crystal  symmetry  method  result
Ca7Cr4O16(PO4)2  P1  r2SCAN+U  unit cell volume (37 atoms) 545.4 Å³
Cs2CuF4  I4/mmm  r²SCAN  unit cell volume 265.2 Å³; number of atoms in the cell 14
MgV2Rh3  P4/mmm  optB88-vdW  unit cell volume (Z = 1) 85.08 Å³; volume per atom 14.18 Å³
iron digermanide  Fmmm  GGA-PBE  unit cell volume 345.3 Å³; number of formula units Z 8
Cs2MnBr6  Fm-3m  GGA-PBE  unit cell volume (Z = 4) 1328 Å³; volume per atom 36.89 Å³
Cs2RaO2  R-3m  r2SCAN+rVV10  unit cell volume (hexagonal axes) 427.7 Å³; number of formula units Z 3
Pd4Cu3In  P4/mmm  r²SCAN  unit cell volume (8 atoms) 113.6 Å³
Ba2AuNiSb2  P-6m2  HSE  unit cell volume (6 atoms) 179.4 Å³